| Compound | Symmetry | Method | Magnetic anisotropy energy density K calculated self-consistently with r²SCAN [MJ/m³] | Self-consistent r2SCAN magnetic anisotropy energy per magnetic atom [meV] |
|---|---|---|---|---|
| Fe6CoAl | P4/mmm | r²SCAN with spin-orbit coupling, self-consistent | 0.14 | 0.012 |